Calculated properties

compound & symmetry & theory & result \\
\hline
SrLuCuFeO$_5$ & P4mm & r2SCAN+U & shear elastic modulus 66 GPa; elastic modulus (E) 169 GPa \\
Mg$_5$Pd$_6$Bi & P4/mmm & DFT-r2SCAN & shear elastic modulus 24 GPa; elastic modulus (E) 67 GPa \\
InAl$_3$Sb$_4$ & P$\bar{4}$3m & r2SCAN+rVV10 & shear elastic modulus 29.2 GPa; elastic modulus (E) 74.4 GPa; Poisson ratio (ν) 0.27; density ρ 4.66 g/cc; bulk modulus 54.4 GPa; universal anisotropy 0.50 \\
Y$_5$W$_2$C$_7$ & Cmmm & DFT-r2SCAN & shear elastic modulus 91.7 GPa; elastic modulus (E) 230 GPa; Poisson ratio (ν) 0.26; density ρ 7.30 g/cc; bulk modulus 157 GPa; universal anisotropy 0.84 \\
BaFe2S4 & P4/nbm & DFT-r2SCAN & shear elastic modulus 18 GPa; elastic modulus (E) 47 GPa \\
Re$_3$As$_7$ & Im$\bar{3}$m & DFT-r2SCAN & shear elastic modulus 89.6 GPa; elastic modulus (E) 229 GPa; Poisson ratio (ν) 0.28; density ρ 10.6 g/cc; bulk modulus 173 GPa; universal anisotropy 0.15 \\
BaAu$_2$P$_4$ & Fddd & DFT-r2SCAN & shear elastic modulus 16 GPa; elastic modulus (E) 42 GPa \\
Mo2O2BrCl5 & P21 & r2SCAN+U+rVV10 & shear elastic modulus 12 GPa; elastic modulus (E) 29 GPa \\
Ti$_3$Ir$_2$In$_3$ & P$\bar{6}$2m & DFT-r2SCAN & shear elastic modulus 74.4 GPa; elastic modulus (E) 192 GPa; Poisson ratio (ν) 0.29; density ρ 10.3 g/cc; bulk modulus 150 GPa; universal anisotropy 0.11 \\
Mg$_3$Al$_8$ & C2/m & DFT-r2SCAN & shear elastic modulus 36.2 GPa; elastic modulus (E) 93.1 GPa; Poisson ratio (ν) 0.29; density ρ 2.49 g/cc; bulk modulus 72.2 GPa; universal anisotropy 0.30 \\
Ag$_3$Mg$_2$F$_7$ & I4/mmm & DFT-r2SCAN & shear elastic modulus 17.6 GPa; elastic modulus (E) 49.4 GPa; Poisson ratio (ν) 0.40; density ρ 5.52 g/cc; bulk modulus 84.7 GPa; universal anisotropy 8.4 \\
La$_3$MnAl$_3$Si$_2$ & P$\bar{6}$2m & DFT-r2SCAN & shear elastic modulus 48.2 GPa; elastic modulus (E) 118 GPa; Poisson ratio (ν) 0.23; density ρ 5.03 g/cc; bulk modulus 70.5 GPa; universal anisotropy 1.0 \\
Sc$_6$BiAs$_2$Se$_3$ & C2/m & DFT-r2SCAN & shear elastic modulus 51.6 GPa; elastic modulus (E) 128 GPa; Poisson ratio (ν) 0.24; density ρ 5.55 g/cc; bulk modulus 80.3 GPa; universal anisotropy 0.41 \\
KIn$_5$S$_8$ & C2/m & DFT-r2SCAN & shear elastic modulus 18.8 GPa; elastic modulus (E) 49.4 GPa; Poisson ratio (ν) 0.31; density ρ 4.30 g/cc; bulk modulus 42.0 GPa; universal anisotropy 1.1 \\
LuIr$_7$ & Fm$\bar{3}$m & DFT-r2SCAN & shear elastic modulus 191 GPa; elastic modulus (E) 475 GPa \\
Ba2ZnGa3Sn4 & P-4m2 & DFT-r2SCAN & shear elastic modulus 23.3 GPa; elastic modulus (E) 60.1 GPa; Poisson ratio (ν) 0.29; density ρ 6.32 g/cc; bulk modulus 47.6 GPa; universal anisotropy 0.70 \\
Y$_3$Sc$_2$Zn$_3$ & Immm & DFT-r2SCAN & shear elastic modulus 35.2 GPa; elastic modulus (E) 88.6 GPa; Poisson ratio (ν) 0.26; density ρ 4.94 g/cc; bulk modulus 61.5 GPa; universal anisotropy 0.48 \\
Ca$_2$PdZn & P2$_1$/m & DFT-r2SCAN & shear elastic modulus 18.6 GPa; elastic modulus (E) 48.7 GPa; Poisson ratio (ν) 0.31; density ρ 4.20 g/cc; bulk modulus 41.5 GPa; universal anisotropy 0.30 \\
CaTa$_2$Ir$_2$ & I4/mmm & DFT-r2SCAN & shear elastic modulus 59.1 GPa; elastic modulus (E) 158 GPa; Poisson ratio (ν) 0.34; density ρ 12.7 g/cc; bulk modulus 162 GPa; universal anisotropy 0.12 \\
Fe$_4$Ir$_5$Ga & P4/mmm & DFT-r2SCAN & shear elastic modulus 94.9 GPa; elastic modulus (E) 253 GPa; Poisson ratio (ν) 0.33; density ρ 15.5 g/cc; bulk modulus 256 GPa; universal anisotropy 2.0 \\
Ca$_3$ScRhO$_6$ & R$\bar{3}$c & DFT-r2SCAN & shear elastic modulus 67.1 GPa; elastic modulus (E) 172 GPa; Poisson ratio (ν) 0.28; density ρ 4.54 g/cc; bulk modulus 132 GPa; universal anisotropy 0.52 \\
Ti7Ru6Os3Sb4 & R3m & DFT-r2SCAN & shear elastic modulus 105 GPa; elastic modulus (E) 270 GPa \\
Si$_4$Te$_5$Se$_3$ & P2$_1$/c & DFT-r2SCAN & shear elastic modulus 6 GPa; elastic modulus (E) 15 GPa \\
SnTaV$_2$O$_8$ & Cmmm & r2SCAN+U & shear elastic modulus 114 GPa; elastic modulus (E) 295 GPa; Poisson ratio (ν) 0.29; density ρ 6.66 g/cc; bulk modulus 232 GPa; universal anisotropy 1.2 \\